DFT results

When Sc4P3Bi (#221) is calculated with MACE-MPA-0 (machine-learned potential), the incompressibility is 84 GPa.